{"formula": "Ta6NbN7", "sg": "Pm", "case": "W substituting for Ta (site 2 of 3), 1 in 12", "xc": "HSE06 hybrid DFT", "density of states within about 0.4 eV of the Fermi level [states/eV per atom]": 0.076}
{"formula": "Pd2CuGa", "sg": "I4/mmm", "xc": "r2SCAN meta-GGA", "resistivity times mean free path along worst axis [×10⁻¹⁶ Ω m²]": 14.1}
{"formula": "Fm3̄m Cu(100)/R3̄m Ba₂NF(101̄4)", "xc": "r²SCAN+rVV10", "remark": "this method failed a lab check: work of separation", "work of separation [J/m²]": 1.22}
{"formula": "R3̄m NaRhO₂(101̄1)/Cmcm CaSO₄(001) junction, coincidence cell 2", "xc": "r²SCAN+rVV10 with HSE06 band edges", "valence offset (film less substrate) [eV]": 3.30, "conduction offset (film less substrate) [eV]": -1.67}